Within r²SCAN, a random alloy of Nb5Ge2.25Ga0.75 (I4/mcm) is found to have an energy of mixing of -7.0 meV atom⁻¹, a regular solution parameter Ω of -0.099 eV per shared site, a calculated density of 8.46 g/cc and an excess volume relative to Vegard's law of -0.1 %. Within r2SCAN+rVV10, a configurationally random alloy of AgₓCu₁₋ₓInSe₂ (x = 0.25) (I4̄2d) is found to have an energy of mixing of 4.0 meV atom⁻¹, a regular solution parameter Ω of 0.086 eV per shared site, a calculated density of 5.77 g/cc and an excess volume relative to Vegard's law of -0.1 %.